Simulation summary

We ran DFT-r2SCAN on orthorhombic Ca-Zn-In compound Ca3Zn2In3 [#63] and found that its formation enthalpy is -0.47 eV per atom.
We ran DFT (LDA) on Pt5Cu7 [Cmmm] (remark: doubtful: it includes the strain energy of another functional's geometry) and found that its formation enthalpy is -0.07 eV per atom.